compound & space group & system & theory & remark & net magnetic moment μ [μB/atom] \\
\hline
Sr$_2$MnSeO$_6$ & I4/m & - & vdW-DF2 & not the ground state & 0.3 \\
Fe$_4$CoSn$_2$ & R-3m & under 3 GPa & DFT-r2SCAN & - & 1.7 \\
Gd$_3$GaO & Pm-3m & - & DFT-HSE06 & not the ground state & 4.5 \\
MnAl2Ge & Cmcm & +3% biaxial strain in the (010) plane & DFT-PBEsol & - & 0.0 \\